DFT results

GGA-PBEsol predicts that AcMnTeO6 (space group P-31c) has a volume of the unit cell of 252.2 Å³ and a number of atoms in the cell of 18.
AM05 gives BaAu$_{3}$Si (space group I4mm, no. 107) a unit cell volume (10 atoms) of 219.6 Å³ and a volume per atom of 21.96 Å³.